* Th3P2N2 [R-3m]: r2SCAN meta-GGA E_above_hull 0.0 meV/atom, E_coh per atom 6.74 eV/atom, ρ 8.61 g/cc, formation enthalpy with spin-orbit coupling -1.854 eV/atom